DFT results

r²SCAN+rVV10 gives RbAg₃TeSe [C2/m] a V_zz(Se) of 5.59 ×10²¹ V/m² and an EFG asymmetry parameter η at the Se site of 0.10.
r²SCAN gives Pd3PtCu4 [P4/mmm] a resistivity–mean free path product along the worst axis of 13.1 ×10⁻¹⁶ Ω m².
r²SCAN gives Ba2Pt3Zn [Pmm2] a calculated energy gap of 0.00 eV.
r²SCAN predicts that Y₃Ru₃Zn₈ [Immm] has a plasma frequency ω_p of 3.07 eV, an rms Fermi velocity ⟨v_F²⟩^(1/2) of 3.68 ×10⁵ m/s, a product of resistivity and mean free path of 20.4 ×10⁻¹⁶ Ω m², a lowest free-carrier plasma energy of 2.43 eV, an ω_p,max of 4.06 eV and a ρλ along the most favorable axis of 11.8 ×10⁻¹⁶ Ω m².
r²SCAN+rVV10 gives Sb₂AsP [Cm] an effective mass of conduction electrons along a direction inclined 6° to the reciprocal lattice vector a* of 0.18 mₑ, an electron effective mass at 6° from the c axis of 0.79 mₑ and an electron effective mass m_e* along the b direction of 2.3 mₑ.
r²SCAN gives La₂PtAu [P2₁/m] an ε_2 at 3 eV excluding the intraband (Drude) term of 9.4 and an ε_2 at 5 eV excluding the intraband (Drude) term of 6.9.
r²SCAN gives Fe₂PdPt [Cmmm] a mean ε2 over 800–2500 nm (interband only, no Drude term) of 21.
r²SCAN predicts that Cu₂MgSiSeS₃ [Cm] has a refractive index for light polarized along the b axis of 2.472, a RI for light linearly polarised in the direction θ = 80° (from z), φ = 180° (from x) of 2.488 and a RI for light linearly polarised in the direction θ = 10° (from z), φ = 0° (from x) of 2.581.
As measured, unstrained Ba2Si3O8 (orthorhombic) has a refractive index of 1.62 (single crystal, at 589 nm, least principal value). r²SCAN gives Ba₂Si₃O₈ (dibarium trisilicate) [P2₁] ((001) in-plane biaxial strain of -1.5%) a lowest ω_opt(Γ) (< 0 if imaginary) of 57.40 1/cm, a one-third of the trace of the high-frequency dielectric tensor of 2.709 and a mean long-wavelength refractive index of 1.646.
PBEsol gives ordered Zr₀.₅Ti₀.₅NiPd [Cmm2] ((2+2) SL) a volume of 14.5 Å³ per atom.
r²SCAN gives Mn substituting for Zn in Cu6ZnO8 [Fm-3m] (1 in 4) (remark: doubtful: the cells may be in different spin or electronic states, so their differences needn't come from the stated change) an average DOS within approximately ±0.4 eV of the Fermi level of 0.351 states/eV per atom.
HSE06 + spin-orbit coupling gives p-type conduction in YScN₂ [P4/mmm] an absolute Seebeck coefficient S(T = 300 K) at doping level N = 1e+18 cm⁻³ of 478 uV/K, an absolute Seebeck coefficient S(T = 300 K) at doping level N = 1e+19 cm⁻³ of 286 uV/K, an absolute Seebeck coefficient S(T = 300 K) at doping level N = 1e+20 cm⁻³ of 131 uV/K and an absolute Seebeck coefficient S(T = 300 K) at doping level N = 1e+21 cm⁻³ of 39 uV/K.
r²SCAN gives Agᵢ diffusion in polar orthorhombic hafnium dioxide [Pca2₁] (net charge 0, unpaired electrons: 1) a migration barrier height along [0 0 1] of 1.24 eV, an upper limit on E_mig for (0 1 0) in-plane diffusion of 1.59 eV and an upper bound for the barrier height of long-range 3-D migration of 2.00 eV.
r²SCAN gives NdCuGa₃ [I4mm] a V_zz(Cu) of -0.48 ×10²¹ V/m², an EFG asymmetry parameter η at the Cu site of 0.00, a Cu quadrupolar coupling constant C_Q (absolute value) of 2.56 MHz and a position of the highest-frequency peak in the copper NQR spectrum of 1.28 MHz.
r²SCAN with HSE06 band edges predicts that a H self-interstitial in KBH₄ (potassium tetrahydridoborate) [P4₂/nmc] (at the chemical potentials of the host's decomposition phases) has an E_form (E_F at midgap) of 2.42 eV.
r²SCAN predicts that AgIn₅Ga₄ [P4/mmm] has an unscreened Drude ħω_p of 8.83 eV, an unscreened plasma energy (minimum over polarisation directions) of 7.48 eV, a lowest volume plasmon energy E_p of 11.98 eV, a localized surface plasmon resonance quality factor −ε_1/ε_2 at 633 nm of 2.4, a solar absorptance of an opaque sample of 10 % and a daylight transmission at 10 nm thickness of 12 %.
r²SCAN+rVV10 gives a bcc Mo(100)/cubic Lu₂Ti₂O₇(100) stack a minimum atom–atom distance between film and substrate of 2.07 Å and an interface dipole of 0.53 eV.
r²SCAN predicts that a neutral Li vacancy in LiN₃ (lithium azide) [C2/m] (at the Li-rich extreme) has an unrelaxed defect formation energy of 4.63 eV and a net moment change of 1 μ_B.
r²SCAN predicts that glassy Fe–B (66 at.% Fe and 34 at.% B) (remark: a learned potential made the glass) has a density ρ of 7.09 g/cc.
PBEsol predicts that TiMnRhSn [F4̄3m] has a volume of 14.4 Å³ per atom.
r²SCAN gives TmRu₂ [P6₃/mmc] a mean atoms-in-molecules (AIM) basin volume for Tm of 14.3 Å^3 and a mean atoms-in-molecules (AIM) basin volume for Ru of 18.5 Å^3.
r²SCAN predicts that scheelite-type calcium selenate has a K/G of 2.04, a longitudinal acoustic velocity of 5.97 km s⁻¹, a transverse sound velocity of 3.25 km s⁻¹, a mean acoustic wave velocity of 3.62 km s⁻¹, a Debye temperature of 466 K and a minimum lattice thermal conductivity of 1.3 W/(m·K).
r²SCAN+rVV10 gives K₃Na₃CuBr₈ [C2/m] a volume of 30.6 Å³ per atom.
PBEsol gives LaPd₂SbP [P4/nmm] an average DOS within approximately ±0.4 eV of the Fermi level of 0.377 states/eV per atom.
HSE06 predicts that a (001)-oriented surface of C₁₆H₁₂CdN₁₀S₂ [P1̄] (outermost layer H, subsurface CH, H, half a layer of C, half a layer of C, N, C and C, from the bulk band edges) has a surface ionization potential (IP) of 5.45 eV.
r²SCAN predicts that a (110)-oriented surface of CsNbB₂O₆ [Pmn2₁] (outermost layer half a layer of O, subsurface B, half a layer of O and O, from the bulk band edges) has a surface EA of 2.25 eV.
DD-RSH-CAM gives a F substitutional on O in C₆H₆AgNO₃S [P2₁/c] (Wyckoff 4e, x = 0.11, y = 0.5, z = 0.76) a (+/-) charge transition level above the VBM of 2.83 eV and a (+/-) charge transition level below the CBM of 3.04 eV.
r²SCAN+rVV10 predicts that Ca₃InP [C2/m] has a V_zz(In) of -8.15 ×10²¹ V/m², an EFG asymmetry parameter η at the In site of 0.82, an In quadrupolar coupling constant C_Q (absolute value) of 152 MHz, a position of the highest-frequency peak in the indium NQR spectrum of 23.9 MHz, a V_zz(P) of -1.10 ×10²¹ V/m² and an EFG asymmetry parameter η at the P site of 0.22.
r²SCAN gives Hf₃RhPd₂Ga₃ [P6̄] an unscreened Drude ħω_p of 3.14 eV, an unscreened plasma energy (minimum over polarisation directions) of 0.81 eV, a lowest volume plasmon energy E_p of 14.55 eV, a solar absorptance of an opaque sample of 46 %, a daylight transmission at 10 nm thickness of 18 % and a width of the hyperbolic region of 0.54 eV.
r²SCAN predicts that Ta₂Nb₅Mo₄ [C2/m] has a B_0 of 213 GPa.
r²SCAN gives CeU₄CN₄ [R3̄m] a V_zz(C) of -0.56 ×10²¹ V/m² and an EFG asymmetry parameter η at the C site of 0.00.
DD-RSH-CAM gives a Te self-interstitial in ScSb₃Te₆ [R3̄m] (remark: further charges may be stable) a (4+/0) charge transition level above the VBM of 0.21 eV and a (4+/0) charge transition level below the CBM of 0.73 eV.